1. Ge5Pb2Si3 (Cm): GGA-PBE unit-cell volume 518.1 Å³, number of formula units Z 2